Sr2PdRhO6 (C2/m)
functional: DFT-r2SCAN
site moments (Pd): 0.22 μB
site moments (Rh): 1.04 μB

Cl6CsInNp (P312, no. 149)
functional: r2SCAN+rVV10
site moments (Np): 2.88 μB

Ce2Hf2O5S2 (I4/mmm, no. 139)
functional: DFT-r2SCAN
site moments (Ce): 0.96 μB

AgF6Mo (P-1, no. 2)
functional: r2SCAN+U
site moments (Mo): 0.54 μB

Fe8Hf3Mo (R3m, no. 160)
functional: DFT-r2SCAN
site moments (Mo): 0.45 μB